DFT results

Calculations on Br1 C9 Cl1 Mg10 N18 (P-3m1, #164) with r2SCAN+rVV10 yield a unit cell volume of 914.9 Å³ and a number of atoms in the cell of 78.
With DFT (r2SCAN), we obtain for ZrB (Pnma) a unit cell volume (Z = 4) of 108.7 Å³.
With PBE+D3(BJ), we obtain for C2 P1 Ta1 (P6₃mc, #186) a unit cell volume of 92.41 Å³ and a number of atoms in the cell of 8.
With hybrid DFT (HSE06), we obtain for CaNiPd3Ga6 (P-6m2) a unit cell volume (11 atoms) of 180.9 Å³.
Calculations on Mg8 Ni1 Pt2 (C2/m, #12) with DFT (r2SCAN) yield a unit cell volume (Z = 2) of 398.0 Å³.
Calculations on C5 Nb2 Si2 Ti1 (P3m1, #156) with DFT (PBEsol) yield a unit cell volume (Z = 1) of 122.4 Å³ and a volume per atom of 12.24 Å³.
Calculations on Hf1 Se8 Ti2 Zr1 (Pmm2, #25) with PET-MAD-S 1.6+D3(BJ) (machine-learned potential) yield a unit cell volume of 294.6 Å³, a number of atoms in the cell of 12 and a volume per atom of 24.55 Å³.
Calculations on BaAu2 (P6/mmm) with DFT (PBEsol) yield a unit cell volume of 81.86 Å³, a number of atoms in the cell of 3 and a volume per atom of 27.29 Å³.
Calculations on RbNiCl3 (P63/mmc) with r2SCAN+rVV10 yield a unit cell volume (10 atoms) of 239.5 Å³.
Calculations on As3 Mg6 Sb1 (Cm, #8) with DFT (PBEsol) yield a unit cell volume of 444.3 Å³, a number of atoms in the cell of 20 and a volume per atom of 22.21 Å³.
Calculations on Cd4 S4 Te1 Zn1 (C2, #5) with Stillinger-Weber (force field) yield a unit cell volume of 505.8 Å³, a number of atoms in the cell of 20 and a volume per atom of 25.29 Å³.
With DFT (r2SCAN), we obtain for Fe4 Ir5 Rh4 (I4/m, #87) a unit cell volume (Z = 2) of 351.8 Å³.
With DFT (r2SCAN), we obtain for Ag1 Ba1 F6 (C2/m, #12) a unit cell volume (Z = 2) of 236.9 Å³.
With DFT-LDA, we obtain for As4 Sn3 (P-43m, #215) a unit cell volume of 183.3 Å³ and a number of atoms in the cell of 7.
With r2SCAN+rVV10, we obtain for As2 Ba1 K2 (P4₂/mnm, #136) a unit cell volume (20 atoms) of 669.0 Å³.
Calculations on Al2 B2 Fe3 (Cmmm, #65) with DFT (r2SCAN) yield a unit cell volume of 140.0 Å³ and a number of formula units Z of 2.
With SevenNet-l3i5 (machine-learned potential), we obtain for double perovskite Ba₂InTaO₆ a unit cell volume (40 atoms) of 592.3 Å³ and a volume per atom of 14.81 Å³.
With DFT (r2SCAN), we obtain for Li3VO4·6H2O (R3) a unit cell volume (hexagonal axes, 78 atoms) of 688.7 Å³.
Calculations on C2 Ti2 V1 (R-3m, #166) with r2SCAN+D3(BJ) yield a unit cell volume (hexagonal axes, Z = 3) of 167.6 Å³.
With DFT (PBEsol), we obtain for Ge1 N8 Si2 Sn3 (Pm, #6) a unit cell volume of 190.9 Å³ and a number of formula units Z of 1.
Calculations on Co8Ni3 (C2/m) with DFT (r2SCAN) yield a unit cell volume of 234.7 Å³ and a number of formula units Z of 2.
With DFT (r2SCAN), we obtain for Ag2 K1 Na3 P2 (Pm, #6) a unit cell volume of 186.6 Å³ and a number of formula units Z of 1.
Calculations on Nb1 O4 V1 (Imm2, #44) with SevenNet-l3i5 (machine-learned potential) yield a unit cell volume of 228.8 Å³ and a number of atoms in the cell of 12.
Calculations on Pd10 Ti1 V1 (C2/m, #12) with DFT (PBEsol) yield a unit cell volume of 344.4 Å³ and a number of atoms in the cell of 24.
With PET-MAD-S 1.6 (machine-learned potential), we obtain for Li2TaNbO6 (R3) a unit cell volume (hexagonal axes) of 314.9 Å³, a number of atoms in the cell of 30 and a volume per atom of 10.50 Å³.
With DFT (PBEsol), we obtain for Hf1 O5 W1 (I4mm, #107) a unit cell volume of 269.7 Å³, a number of formula units Z of 2 and a volume per atom of 19.26 Å³.
Calculations on simple cubic Si with PET-MAD-S 1.6 (machine-learned potential) yield a unit cell volume (1 atom) of 15.72 Å³.
Calculations on XeF4 (I4/m) with PET-MAD-S 1.6+D3(BJ) (machine-learned potential) yield a unit cell volume (10 atoms) of 154.3 Å³.
With AM05, we obtain for Hf1 O4 W1 (P4/mmm, #123) a unit cell volume (Z = 1) of 61.23 Å³.
With DFT (r2SCAN), we obtain for MgIr7 (Fm-3m) a unit cell volume (Z = 4) of 456.0 Å³ and a volume per atom of 14.25 Å³.
With DFT (PBEsol), we obtain for NaLi6Sc (R-3m) a unit cell volume (hexagonal axes) of 531.9 Å³, a number of formula units Z of 3 and a volume per atom of 22.16 Å³.
Calculations on sperrylite (PtAs₂) with PET-OMAD-S (machine-learned potential) yield a unit cell volume of 215.0 Å³, a number of formula units Z of 4 and a volume per atom of 17.92 Å³.